Computed values

Sr3Zn (P4/mmm, no. 123) / DFT-r2SCAN / volume of the unit cell: 167.6 Å³ / number of atoms in the cell: 4
Ga2AlBAs4 (R3m, no. 160) / DFT-HSE06 / volume of the unit cell (hexagonal axes, 24 atoms): 493.8 Å³
La2Pt6Si (C2/m) / DFT-r2SCAN / volume of the unit cell: 338.2 Å³ / number of atoms in the cell: 18 / volume per atom: 18.79 Å³
BaMgAs2O7 (P-1, no. 2) / r²SCAN+rVV10 / volume of the unit cell (Z = 2): 289.5 Å³ / volume per atom: 13.16 Å³
KTlIn2TeSe3 (P4/mbm, no. 127) / r²SCAN+rVV10 / volume of the unit cell: 935.0 Å³ / number of formula units Z: 4 / volume per atom: 29.22 Å³
Mg2PdPt (I4/mmm, no. 139) / DFT-PBEsol / volume of the unit cell (8 atoms): 123.2 Å³
Ga2Ti7O6 (C2/m, no. 12) / DFT-r2SCAN / volume of the unit cell: 354.6 Å³ / number of formula units Z: 2
PaSc2Fe (Cmcm, no. 63) / DFT-r2SCAN / volume of the unit cell (Z = 4): 339.4 Å³ / volume per atom: 21.21 Å³
lithium manganese phosphate (LiMnPO4) (I-4, no. 82) / PET-OMat-S (machine-learned potential) / volume of the unit cell: 182.2 Å³ / number of atoms in the cell: 14
In2AlGaAs2Sb2 (Pm, no. 6) / DFT-r2SCAN / volume of the unit cell: 229.2 Å³ / number of formula units Z: 1
Hf5Ag (P4/mmm, no. 123) / MACE-MPA-0 (machine-learned potential) / volume of the unit cell (6 atoms): 128.5 Å³
Pd6CuCd5 (Immm, no. 71) / DFT-r2SCAN / volume of the unit cell: 391.0 Å³ / number of atoms in the cell: 24 / volume per atom: 16.29 Å³
LiInSnCl6 (P-31c, no. 163) / r²SCAN+rVV10 / volume of the unit cell (18 atoms): 446.4 Å³
CuAl6 (Fmmm) / PET-OMat-S (machine-learned potential) / volume of the unit cell: 434.2 Å³ / number of formula units Z: 4 / volume per atom: 15.51 Å³
RbKPdCl4 (Pmmm, no. 47) / DFT-r2SCAN / volume of the unit cell (7 atoms): 216.8 Å³
Co10SiGe (Imm2, no. 44) / N12 / volume of the unit cell: 253.7 Å³ / number of atoms in the cell: 24 / volume per atom: 10.57 Å³
Rh8P3 (Pm-3m, no. 221) / DFT-r2SCAN / volume of the unit cell (Z = 1): 160.8 Å³
hexagonal Bi2Ge2Te5 (P-3m1, no. 164) / r²SCAN+rVV10 / volume of the unit cell (Z = 1): 279.5 Å³
Y9Al5S21 (R3, no. 146) / DFT-r2SCAN / volume of the unit cell (hexagonal axes, 210 atoms): 4418 Å³
C15H14Cl2CuN6O2 (P-1) / r²SCAN+rVV10 / volume of the unit cell (Z = 2): 840.8 Å³
PbCdSn2Te2Se2 (Pmmm) / mBEEF / volume of the unit cell (Z = 1): 233.3 Å³
HfTiN (Cmmm) / DFT-PBEsol / volume of the unit cell: 162.5 Å³ / number of formula units Z: 4 / volume per atom: 13.54 Å³
bcc chromium / vdW-DF3-opt2 / volume of the unit cell (2 atoms): 22.80 Å³ / volume per atom: 11.40 Å³
C46H26Br6N8O12 (P-1, no. 2) / SevenNet-l3i5+D3(BJ) (machine-learned potential) / volume of the unit cell: 1085 Å³ / number of atoms in the cell: 98